Calculated properties

| formula | symmetry | method | result |
|---|---|---|---|
| trigonal In4Te2SeS | P3m1 | PET-OMAD-S+D3(BJ) (machine-learned potential) | cell volume V 235.5 Å³; number of formula units Z 1; volume per atom 29.43 Å³ |
| tetragonal perovskite PbTiO3 | - | GGA-PBEsol | cell volume V 63.54 Å³; number of atoms in the cell 5; volume per atom 12.71 Å³ |